DFT results

crystal, space group, method, net magnetic moment [μB/atom]
Tl2Hg7Te10, "P-4m2, no. 115", PBE, 0.00
ScI3, R-3, r²SCAN+D4, 0.00
Ca(N3)2, "C2/c, no. 15", r²SCAN, 0.00
Li2OsPt, P-6m2, r²SCAN, 0.00
TiMnFe2Sb2, P-4m2, PBE, 0.17
LiV2F6, P42/mnm, r²SCAN+U+rVV10, 0.56
Pb(OH)I, "Pnma, no. 62", r²SCAN+rVV10, 0.00
Cs3AsO4, "I-42m, no. 121", PBE, 0.00